| Compound | Symmetry | Functional | Remark | Result |
|---|---|---|---|---|
| SnGeSe4 | P-3m1 | PBE+D3(BJ) | - | volume of the unit cell 142.2 Å³; number of formula units Z 1; volume per atom 23.70 Å³ |
| SrBiO3 | P21/c | MACE-MPA-0 (machine-learned potential) | - | volume of the unit cell (Z = 4) 319.9 Å³ |
| Eu2AlSi6 (europium aluminum silicide) | C2/m | PBE+U | - | volume of the unit cell (Z = 4) 738.0 Å³; volume per atom 20.50 Å³ |
| TaPt2 intermetallic | Cmcm | SevenNet-l3i5 (machine-learned potential) | doubtful | volume of the unit cell 198.1 Å³; number of formula units Z 4 |
| SnHgAg2TeSe3 | P1 | r²SCAN+rVV10 | - | volume of the unit cell (8 atoms) 226.2 Å³ |
| MnRh2Ga intermetallic | Fm-3m | r2SCAN | - | volume of the unit cell 218.3 Å³; number of formula units Z 4; volume per atom 13.64 Å³ |
| Ga2In2BAs5 | R3m | PET-MAD-S 1.6 (machine-learned potential) | - | volume of the unit cell (hexagonal axes, Z = 3) 693.8 Å³ |
| GdAlH6 (gadolinium aluminum hydride) | R-3m | PET-OMat-S (machine-learned potential) | - | volume of the unit cell (hexagonal axes, 24 atoms) 209.8 Å³ |
| A15 V3Sb | - | r2SCAN | - | volume of the unit cell (Z = 2) 118.0 Å³ |
| Ta4WAl3B (tantalum tungsten aluminum boride) | P-31m | PBE | - | volume of the unit cell 278.5 Å³; number of atoms in the cell 18; volume per atom 15.47 Å³ |
| Ca3MgC6 | Pm | PET-MAD-S 1.6 (machine-learned potential) | - | volume of the unit cell (10 atoms) 157.6 Å³ |
| NaLiSe (sodium lithium selenide) | F-43m | HSE06 | - | volume of the unit cell (Z = 4) 268.1 Å³; volume per atom 22.34 Å³ |